Computed values

When Ga9 Rh2 Sc1 [I4/m] is calculated with r2SCAN, the volume of the conventional unit cell is 415.2 Å³, the number of formula units Z is 2 and the volume per atom is 17.30 Å³.
We ran HISS on Rb2Sn3Te5 [C2/m] and found that its cell volume V (Z = 2) is 789.2 Å³.